Computed values

compound	symmetry	theory	result
PbBi2Te2Se2	R-3m, #166	r2SCAN+rVV10	me* in the ab plane 0.12 m_0; electron effective mass me* along the c direction 0.31 m_0
Zr2ON2	Cc, #9	r²SCAN	electron effective mass along [010] 1.1 m_0; conduction-band effective mass at 10° from [10−1] 1.4 m_0; conduction-band effective mass at 21° from [101] 3.1 m_0
TlInCr2O8	P-3m1, #164	r²SCAN	me* in the ab plane 4.5 m_0; electron effective mass me* along the c direction 11 m_0
Na4FeSbO6	C2	r2SCAN+U	electron effective mass along [010] 2.9 m_0; effective mass of electrons at an angle of 2° to the crystallographic a axis 5.0 m_0
Zn4(C2O4)(PO4)2·2H2O	P21/c	r2SCAN+rVV10	electron effective mass along [010] 3.2 m_0
La4NS3Cl3	P6_3mc, #186	r²SCAN	me* in the ab plane 10 m_0; electron effective mass me* along the c direction 2.2 m_0
Na2LiAuSe2	Ibam, #72	r²SCAN	effective mass of electrons along the crystallographic a axis 0.41 m_0; electron effective mass me* along the c direction 0.56 m_0; electron effective mass along [010] 1.1 m_0
brown phase BaNd2CuO5	-	r²SCAN	me* in the ab plane 11 m_0; electron effective mass me* along the c direction 6.6 m_0
GaV2O6	P4_2nm, #102	r2SCAN+U	me* in the ab plane 5.2 m_0; electron effective mass me* along the c direction 7.8 m_0
Zn3Mn3O8	C2/m, #12	r2SCAN+U	electron effective mass along [010] 0.88 m_0; effective electron mass at 6° to the c direction 0.89 m_0; CB effective mass me* at 6° from the a* direction 1.1 m_0
SrAg2MgCl6	R3, #146	r2SCAN+rVV10	me* in the ab plane 0.39 m_0; electron effective mass me* along the c direction 0.41 m_0
SnI2O6F2	P2_1, #4	r2SCAN+rVV10	effective electron mass along c* 0.74 m_0; effective mass of electrons along the crystallographic a axis 0.90 m_0; electron effective mass along [010] 5.5 m_0
CaBeTeO5	C2/c, #15	r²SCAN	effective mass of electrons at an angle of 4° to the crystallographic a axis 0.58 m_0; electron mass transverse to that direction 0.65 m_0
Ge3O4	Pbam, #55	r²SCAN	electron effective mass me* along the c direction 0.31 m_0; electron effective mass along [010] 2.5 m_0; effective mass of electrons along the crystallographic a axis 3.1 m_0
CaAgPO4	Cmcm	r²SCAN	electron effective mass me* along the c direction 0.36 m_0; electron effective mass along [010] 0.47 m_0; effective mass of electrons along the crystallographic a axis 0.54 m_0
C8H12NO5PS2	P2_1/m, #11	r2SCAN+rVV10	conduction-band effective mass at 7° from [10−1] 8.0 m_0; electron effective mass along [010] 11 m_0